Simulation summary

## WO3 in P21/c, interstitial Ru
DD-RSH-CAM results
zero phonon line (hole capture at charge +3): 2.41 eV
relaxation energy (hole capture at charge +3): 1.22 eV
mean phonon energy (hole capture at charge +3): 70 meV
lower bound on the Huang Rhys factor (hole capture at charge +3): 17.4
classical barrier to nonradiative capture (hole capture at charge +3): 0.29 eV
emission peak if radiative (hole capture at charge +3): 1.20 eV

## KScS2 in R-3m
WC results
formation energy: -2.0 eV/atom

## YCoNi2 in R-3m
r2SCAN results
magnetisation: 0.41 T
spin polarisation at Fermi level: -50 %

## AlSb in F-43m, at 600 K
r2SCAN+rVV10 results
median free path (heat carriers): 140 nm
median speed (heat carriers): 2.6 km/s
median lifetime (heat carriers): 44 ps

## CaCu2 in Imma
r2SCAN results
colour CIELAB (L*): 85
colour CIELAB (a*): -3
colour CIELAB (b*): 10
colour CIELAB (C*): 11

## SmRu2Ge2 in I4/mmm
r2SCAN results
electrons per atom (filled shells, Sm 5d): 2.0
band centre from the Fermi level (filled shells, Sm 5d): -2.59 eV
electrons per atom (filled shells, Ru 4d): 7.5
band centre from the Fermi level (filled shells, Ru 4d): -2.21 eV
electrons per atom (filled shells, Ge 4s): 1.3
band centre from the Fermi level (filled shells, Ge 4s): -9.27 eV

## Ag5Al in P4/mmm, under uniaxial strain of -1.5% in the [100] direction
PET-OMAD-S (machine-learned potential) results
lowest optical phonon at the zone centre (negative if imaginary): 54.63 cm⁻¹

## KCu3S2 in C2/m
r2SCAN results
mean phonon frequency (K): 117 cm-1
mean phonon frequency (Cu): 112 cm-1
mean phonon frequency (S): 234 cm-1

## ordered Ga2Si0.5Ge1.5O7 in R-3m
DD-r2SCANH+SOC results
computed smallest direct gap: 3.799 eV

## SiGe(100) contacted by MoRh3
r2SCAN results
interface energy: -0.38 J/m²

## SrNiCuSi in P-3m1
r2SCAN results
elastic constant (C11): 194 GPa
elastic constant (C12): 64.2 GPa
elastic constant (C13): 22.2 GPa
elastic constant (C33): 124 GPa
elastic constant (C44): 17.9 GPa
elastic constant (C14): -0.5 GPa

## SrBiF5 in C2/c, conduction-band electrons
r2SCAN with spin–orbit coupling results
Seebeck coefficient at 600 K (doping 1e+18 per cm³): -768 μV/K
Seebeck coefficient at 600 K (doping 1e+19 per cm³): -569 μV/K
Seebeck coefficient at 600 K (doping 1e+20 per cm³): -371 μV/K
Seebeck coefficient at 600 K (doping 1e+21 per cm³): -175 μV/K

## CrRu2 in C2/m
r2SCAN results
volume: 13 Å³/atom

## ordered ScTe0.5S0.5 in P63/mmc, (0001)-plane biaxial strain: -2.4%
r2SCAN results
strain normal to the (0001) plane: 1.907 %

## MoTeS in R3m, at 600 K
r2SCAN+rVV10 results
lattice thermal conductivity (a): 21 W/(m K)
lattice thermal conductivity (b): 21 W/(m K)
lattice thermal conductivity (c): 1.5 W/(m K)

## KPbVO4 in Pnma
HSE06 results
electronic permittivity: 3.89
refractive index: 1.97
birefringence: 0.078
reflectance below the gap: 0.107
electronic polarisability: 13.2 Å³ per formula unit